First-principles data

CaY4Au5 [P4/mmm] by r²SCAN => energy above hull 37 meV/atom, cohesive energy 4.47 eV/atom, states at Fermi level 0.55 per eV per atom, unenhanced Sommerfeld coefficient 12.8 mJ/(mol K²), density 9.88 g/cm³, formation energy with spin-orbit coupling -0.927 eV/atom
BaSrMgRh [#160] by r²SCAN+rVV10 => energy above hull 83 meV/atom, cohesive energy 3.12 eV/atom, states at Fermi level 0.66 per eV per atom, unenhanced Sommerfeld coefficient 6.20 mJ/(mol K²), density 4.03 g/cm³
Nb3WIr4 [#47] by r²SCAN => energy above hull 23 meV/atom, cohesive energy 7.49 eV/atom, states at Fermi level 0.69 per eV per atom, unenhanced Sommerfeld coefficient 12.96 mJ/(mol K²), density 16.37 g/cm³, formation energy with spin-orbit coupling -0.513 eV/atom
PtIn2 alloyed with Sn at 4 of 14 In positions by r²SCAN => volume change on forming from the elements -4.00 %, heat of formation -0.6059 eV/atom, energy above competing phases -0.0224 eV/atom